We ran SCAN0 on Pd4Ge4Se3S [P1] (remark: doubtful: it includes the strain energy of another functional's geometry) and found that its mixing enthalpy with respect to Pca21 PdGeS and Pca21 PdGeSe is 6.874 meV/atom.